Calculations on a N monovacancy in wurtsalt ZnZrN2 [P3m1, No. 156] (Wyckoff position 1c at (2/3, 1/3, 0.19)) with r²SCAN with HSE06 band edges (remark: further charges may be stable) yield a number of unpaired electrons in the +3 charge state of 0.00, a number of unpaired electrons in the +2 charge state of 1, a number of unpaired electrons in the +1 charge state of 0.00, a number of unpaired electrons in the 0 charge state of 1, a number of unpaired electrons in the -1 charge state of 0.00 and a number of unpaired electrons in the -2 charge state of 1. With r²SCAN+rVV10 with HSE06 band edges, we obtain for an Al substitutional on Hf in hafnium iodide (HfI4) [C2/c, No. 15] a number of unpaired electrons in the +1 charge state of 0.00, a number of unpaired electrons in the 0 charge state of 1 and a number of unpaired electrons in the -1 charge state of 0.00. Calculations on O vacancy in LaCO [C2/m] with r²SCAN with HSE06 band edges (remark: further charges may be stable) yield a number of unpaired electrons in the +2 charge state of 0.00, a number of unpaired electrons in the +1 charge state of 1 and a number of unpaired electrons in the 0 charge state of 0.00. With r²SCAN with HSE06 band edges, we obtain for a Si substitutional on B in lithium orthothioborate (Li3BS3) [Pnma, No. 62] a number of unpaired electrons in the +1 charge state of 0.00, a number of unpaired electrons in the 0 charge state of 1 and a number of unpaired electrons in the -1 charge state of 0.00. Calculations on a Cu-on-In antisite defect in Cu2InAlSe4 [I-42m, No. 121] with r²SCAN with HSE06 band edges yield a number of unpaired electrons in the 0 charge state of 2 and a number of unpaired electrons in the -2 charge state of 0.00. With r²SCAN with HSE06 band edges, we obtain for a Cl substitutional on F in rutile magnesium difluoride [P42/mnm, No. 136] a number of unpaired electrons in the +1 charge state of 1 and a number of unpaired electrons in the 0 charge state of 0.00. Calculations on a Mn substitutional on Zn in gahnite (zinc aluminate) with r²SCAN with HSE06 band edges yield a number of unpaired electrons in the +3 charge state of 2, a number of unpaired electrons in the +2 charge state of 3, a number of unpaired electrons in the +1 charge state of 4 and a number of unpaired electrons in the 0 charge state of 5. Calculations on an O substitutional on N in rubidium platinocyanide (Rb2Pt(CN)4) [Imma, No. 74] (Wyck. 8i, x/a = 0.22, y/b = 0.25, z/c = 0.97) with r²SCAN with HSE06 band edges yield a number of unpaired electrons in the +1 charge state of 0.00 and a number of unpaired electrons in the 0 charge state of 1.